First-principles data

Within OFR2, BaLaMn2S5 (space group #123) (remark: other calculations of this phase find no net moment) is found to have a net magnetic moment of 8.83 μB per formula unit.
fingerite (Cu11V6O26) was studied in DFT-r2SCAN, where its net magnetic moment equals 0.00 μB per formula unit.
Within DFT-r2SCAN, HfNi2Si4 (space group #63) is found to have a net magnetic moment of 0.00 μB per formula unit.
Within DFT-r2SCAN, Li6NBr3 (space group #14) is found to have a net magnetic moment of 0.00 μB per formula unit.
Heusler LiAg2In (space group #225) was studied in DFT-r2SCAN, where its net magnetic moment equals 0.00 μB per formula unit.
Fe3Ni (space group Cmmm) was studied in DFT-r2SCAN, where its net magnetic moment equals 8.83 μB per formula unit.
Nb2CS2 (space group #194) was studied in DFT-PBE, where its net magnetic moment equals 0.00 μB per formula unit.
Within DFT-r2SCAN, Ti3Ta3N5 (space group #186) is found to have a net magnetic moment of 0.00 μB per formula unit.
Within DFT-r2SCAN, Zr2RuPtSb2 (space group #160) is found to have a net magnetic moment of 0.00 μB per formula unit.
Y4Pt2N (space group #123) was studied in DFT-r2SCAN, where its net magnetic moment equals 1.17 μB per formula unit.
YVO3 (space group #74) was studied in WC (remark: other calculations of this phase find no net moment), where its net magnetic moment equals 2.00 μB per formula unit.
Within HSEsol, sodium phosphide (Na3P) (space group #185) is found to have a net magnetic moment of 0.00 μB per formula unit.
Ta3Os (space group #123) was studied in DFT-r2SCAN, where its net magnetic moment equals 0.00 μB per formula unit.
Within DFT-PBE, TiTaV4 (space group #216) is found to have a net magnetic moment of 0.00 μB per formula unit.
Within r2SCAN+U+rVV10, Mn3In2Cl8 (space group #12) is found to have a net magnetic moment of 0.00 μB per formula unit.
platinum(II) sulfide (PtS) (space group #139) was studied in DFT-HSE06, where its net magnetic moment equals 0.00 μB per formula unit.
Within r2SCAN+U, Mn7O8 (space group #12) (remark: the magnetic order is undecided) is found to have a net magnetic moment of 5.80 μB per formula unit.
Within DFT-r2SCAN, Co2FeGa (space group #123) (remark: other calculations of this phase find no net moment) is found to have a net magnetic moment of 5.11 μB per formula unit.
Pt2SiS6 (space group P-31m) was studied in r2SCAN+rVV10, where its net magnetic moment equals 0.00 μB per formula unit.
Within DFT-r2SCAN, FeTi2As2O10 (space group #14) (remark: another spin order may be lower) is found to have a net magnetic moment of 4.00 μB per formula unit.
Mn6Al2GaB6 (space group #12) was studied in DFT-r2SCAN (remark: doubtful: the cells may be in different spin or electronic states, so their differences needn't come from the stated change; another spin order may be lower), where its net magnetic moment equals 2.82 μB per formula unit.
TcSiB (space group #62) was studied in DFT-r2SCAN, where its net magnetic moment equals 0.00 μB per formula unit.
Ag2MgSnS4 (space group #121) was studied in DFT-r2SCAN, where its net magnetic moment equals 0.00 μB per formula unit.
Within DFT-r2SCAN, Hf2NbAl (space group #123) is found to have a net magnetic moment of 0.00 μB per formula unit.
manganese(II) fluoride (MnF2) (space group #29) was studied in r2SCAN+U, where its net magnetic moment equals 0.00 μB per formula unit.
K2CuFe(CN)6 (space group #12) was studied in DFT-r2SCAN, where its net magnetic moment equals 1.00 μB per formula unit.
Within MS2, Sc2Al (space group #194) is found to have a net magnetic moment of 0.35 μB per formula unit.
NaNi2S3 (space group #166) was studied in DFT-r2SCAN, where its net magnetic moment equals 0.00 μB per formula unit.
HgPdF5 (space group #15) was studied in DFT-r2SCAN, where its net magnetic moment equals 0.00 μB per formula unit.
Within DFT-PBEsol, Gd2YZn6Al6 (space group Fmmm) (remark: another spin order may be lower) is found to have a net magnetic moment of 14.09 μB per formula unit.
Cs4Au3Sn (space group #217) was studied in DFT-r2SCAN, where its net magnetic moment equals 0.00 μB per formula unit.
Zr2VMnGe2 (space group P-4m2) was studied in MS-PBEl (remark: doubtful; other calculations of this phase find no net moment), where its net magnetic moment equals 1.15 μB per formula unit.